DFT results

HSE06 predicts that amorphous germanium-arsenic-selenium (18 at.% Ge, 32 at.% As and 50 at.% Se) (remark: a learned potential made the glass) has a calculated bandgap without tail states of 2.073 eV.